Calculated properties

Compound	Space group	System	Theory	Remark	Result	experiment
ordered Mg₀.₅Hg₀.₅SnP₂	I4̄, tetragonal	La at the Hg position (La_Hg), in the growth that favours it most	r²SCAN+rVV10 with HSE06 band edges	-	formation energy with Fermi level at valence band top (charge +1) 0.69 eV; formation energy with Fermi level at valence band top (charge 0) 2.02 eV; formation energy with Fermi level at valence band top (charge -1) 4.10 eV	-
CsFeNpS₃	Cmcm, orthorhombic	-	r²SCAN+rVV10	-	volume 26.9 Å³ per atom	-
Ca2PbSi3O9	P-1	-	r²SCAN shifted to the HSE06 gap	-	refractive index at long wavelengths 1.76; electronic permittivity 3.11; refractive index at 589 nm 1.79; birefringence at long wavelengths 0.023; birefringence at 589 nm 0.024; Abbe number 46	-
Al₄Ir₂Mn	R3̄m, rhombohedral	(0001)-oriented surface, 6.7 Å film	MVS	doubtful	net magnetic moment 0.44 μB per atom	-
HfN	P6₃/mmc, hexagonal	-	DFT (r2SCAN)	-	elastic constant (C11) 542 GPa; elastic constant (C12) 138 GPa; elastic constant (C13) 153 GPa; elastic constant (C33) 498 GPa; elastic constant (C44) 186 GPa	-
C₁₃H₁₁ClF₃NO₂	P1̄, triclinic	-	r²SCAN+rVV10	-	distance to the next valence band 0.12 eV	-
PtZr2S3Se3	P3m1	-	GLLB-SC	-	hole mass (harmonic mean over directions) 1.044 m_e	-
BiBr₆Ho	C2, monoclinic	-	r²SCAN+rVV10	-	nearest neighbours (Ho–Br) 2.78 Å; nearest neighbours (Bi–Br) 2.86 Å	-
ErO₂SeTm	P2₁/m, monoclinic	-	DFT (r2SCAN)	-	mean electron effective mass 0.76 electron masses	-
high-temperature clinoenstatite (MgO₃Si)	C2/c, monoclinic	Si vacancy defect (Vac_Si)	r²SCAN with HSE06 band edges	further charges may be stable	unpaired electrons (charge +2) 0.00; unpaired electrons (charge +1) 1; unpaired electrons (charge 0) 0.00; unpaired electrons (charge -3) 1; unpaired electrons (charge -4) 0.00	-
K₂Li₂NpO₄	C2/m, monoclinic	-	r²SCAN+U	-	sizes of spin moments (with spin-orbit coupling, Np) 2.47 μB; net spin moment (with spin-orbit coupling) 2.86 μB per formula unit	-
InRh₂Y	Fm3̄m, cubic	-	DFT (r2SCAN)	metallic, and in good metals electrons carry most of the heat	bulk over shear modulus 2.40; longitudinal sound speed 4.83 km/s; transverse sound speed 2.50 km/s; mean sound speed 2.80 km/s; Debye temperature 318 K; minimum lattice thermal conductivity 0.80 W/(m K)	-
Bi₂PaRb	R3̄m, rhombohedral	-	r²SCAN+rVV10	-	mean Bader basin volume (Rb) 31.2 Å³; mean Bader basin volume (Pa) 25.3 Å³; mean Bader basin volume (Bi) 49.9 Å³	-
Al₂MgO₄	R3m, rhombohedral	-	DFT (r2SCAN)	-	bulk over shear modulus 1.84; longitudinal sound speed 9.81 km/s; transverse sound speed 5.51 km/s; mean sound speed 6.13 km/s; Debye temperature 864 K; minimum lattice thermal conductivity 2.6 W/(m K)	Al2MgO4 (spinel, Fd-3m): longitudinal speed of sound 9.794 km/s (single crystal, 298 K, natural spinel disordered by heat treatment, isotropic average from single-crystal elastic constants, resonant ultrasound), transverse speed of sound 5.66 km/s, Debye temperature 879 K (298 K, from elastic constants, from room-temperature elastic data)
Ba₂Cu₂HfSe₅	C2/m, monoclinic	CB electrons	HSE06 + spin-orbit coupling	-	Seebeck coefficient at 300 K (doping 1e+18 per cm³) -434 μV/K; Seebeck coefficient at 300 K (doping 1e+19 per cm³) -242 μV/K; Seebeck coefficient at 300 K (doping 1e+20 per cm³) -94 μV/K; Seebeck coefficient at 300 K (doping 1e+21 per cm³) -21 μV/K	-
AgAuSe	Cmcm, orthorhombic	-	DFT (r2SCAN)	-	energy above hull 22 meV/atom; cohesive energy 3.05 eV/atom; density 8.92 g/cm³; formation energy with spin-orbit coupling -0.097 eV/atom	-
SrMg2Ga4	Immm	-	DFT (r2SCAN)	-	states at the Fermi level per eV per atom of its element (Sr 4d) 0.34; states at the Fermi level per eV per atom of its element (Ga 4s) 0.029; states at the Fermi level per eV per atom of its element (Ga 4p) 0.49	-
GaInO₆Zn₃	R3m, rhombohedral	(112̄0)-oriented surface, GaInO6Zn3-terminated, with GaInO6Zn3 beneath	DFT (r2SCAN)	-	filled surface states above valence top 0.16 eV; tensile surface stress averaged over directions 0.6 N/m	-
Cu₂S₄TiZn	I4̄2m, tetragonal	CB electrons	HSE06 + spin-orbit coupling	-	highest power factor over relaxation time (300 K) 7.7 ×10¹⁰ W/(m K² s); highest power factor over relaxation time (600 K) 21 ×10¹⁰ W/(m K² s); highest power factor over relaxation time (900 K) 33 ×10¹⁰ W/(m K² s)	-
LaN	Pmmn, orthorhombic	-	DFT (r2SCAN)	-	elastic constant (C44) 65.1 GPa; elastic constant (C55) 11.0 GPa; elastic constant (C66) 75.2 GPa	-
IrMn₃	Cmcm, orthorhombic	-	DFT (r2SCAN)	-	formation energy -0.35 eV per atom	-
diamond cubic Si	Fd-3m	interstitial Si	hybrid DFT (HSE06)	-	transition level above valence band (+2/0) 0.66 eV; transition level below conduction band (+2/0) 0.49 eV; transition level above valence band (0/-1) 1.10 eV; transition level below conduction band (0/-1) 0.04 eV	-
As₂MgO₈Zn₂	P2₁/c, monoclinic	at 600 K	DFT (r2SCAN)	-	lattice thermal conductivity (a) 1.6 W/(m K); lattice thermal conductivity (b) 1.1 W/(m K); lattice thermal conductivity (c) 1.3 W/(m K)	-
Na3BaCa2BiSb2	Amm2	-	r²SCAN+rVV10 shifted to the HSE06 gap	-	refractive index at long wavelengths 3.02; electronic permittivity 9.10; refractive index at 589 nm 4.08; birefringence at long wavelengths 0.010; birefringence at 589 nm 0.398; onset of direct absorption at 1 per μm 1.73 eV	-
BaAu2GeTe2S2	C2	-	r²SCAN+rVV10	-	mean Bader charge (Ba) 1.52 e; mean Bader charge (Au) -0.10 e; mean Bader charge (Ge) 0.91 e; mean Bader charge (Te) -0.32 e; mean Bader charge (S) -0.80 e	-
BMgNaO₃	P1̄, triclinic	-	DFT (r2SCAN)	-	lowest optical phonon at the zone centre (negative if imaginary) 129.6 cm⁻¹; mean electronic relative permittivity 2.551; long-wavelength refractive index (mean over directions) 1.597	-
BeZn2Te3	P3m1	-	LDA+U	-	lowest optical phonon at the zone centre (negative if imaginary) 40.52 cm⁻¹	-
KLi₆O₆Zr	R3̄m, rhombohedral	-	DFT (r2SCAN)	-	nearest neighbours (Li–O) 1.94 Å; nearest neighbours (Zr–O) 2.11 Å; nearest neighbours (K–Li) 2.99 Å	-
o'-P2O5	Pnma	C on O's site, site 8d at 0.13 0.0 0.29	r²SCAN+rVV10 with HSE06 band edges	-	zero phonon line (hole capture at charge -1) 4.46 eV; relaxation energy (hole capture at charge -1) 0.82 eV; mean phonon energy (hole capture at charge -1) 163 meV; classical barrier to nonradiative capture (hole capture at charge -1) 4.06 eV; emission peak if radiative (hole capture at charge -1) 3.64 eV; emission width at 300 K (hole capture at charge -1) 0.86 eV	-
Sb₄SnTe₇	P3̄m1, trigonal	-	r²SCAN+rVV10	-	volume 32.6 Å³ per atom	-
Na₃ScSe₆Y₂	C2/m, monoclinic	at 300 K	r²SCAN+rVV10	-	lattice thermal conductivity (a) 4.5 W/(m K); lattice thermal conductivity (b) 4.0 W/(m K); lattice thermal conductivity (c) 2.1 W/(m K)	-
TaNb4Ga3	I4/mcm	-	DFT (r2SCAN)	-	quadrupole coupling size (Nb) 12.0 MHz; highest NQR line (Nb) 1.93 MHz	-